DFT results

Compound & Symmetry & Functional & Unscreened Drude ħω_p [eV] & Minimum unscreened plasma energy over polarizations [eV] & Lowest plasmon frequency [eV] & Solar absorptance at zero transmittance [%] & Luminous transmittance of a 10 nm thick film [%] & Hyperbolic bandwidth [eV] \\
\hline
intermetallic Ba2Pt2GaSn3 & Cm, No. 8 & r2SCAN & 3.66 & 2.88 & 11.49 & 49 & 34 & 0.00 \\